According to r2SCAN, La5Si2Sb (I4/mcm) has a net spin moment (with spin-orbit coupling) of 2.12 μB per formula unit.
According to r2SCAN, Sc4Sb3 (C2/m) has a net spin moment (with spin-orbit coupling) of 1.43 μB per formula unit.
According to r²SCAN+U, Rb4InU3O12 (rubidium indium uranium oxide) (I4/mmm) has a net spin moment (with spin-orbit coupling) of 0.94 μB per formula unit.
At the r²SCAN+rVV10 level, La4InSb2 (I-42d) shows a net spin moment (with spin-orbit coupling) of 0.63 μB per formula unit.
According to r²SCAN+U, Cs2AcPu3O12 (C2/m) has a net spin moment (with spin-orbit coupling) of 4.74 μB per formula unit.
According to r2SCAN, TlCu6O8Br (Fm-3m) has a net spin moment (with spin-orbit coupling) of 1.98 μB per formula unit.
At the r2SCAN level, Ba2Zn5Sn intermetallic (Cmcm) shows a net spin moment (with spin-orbit coupling) of 0.50 μB per formula unit.
According to r2SCAN, Ti3IrPdIn3 intermetallic (P-6) has a net spin moment (with spin-orbit coupling) of 0.07 μB per formula unit.
At the r2SCAN level, Y10Ge3Te3 (P-62m) shows a net spin moment (with spin-orbit coupling) of 2.97 μB per formula unit.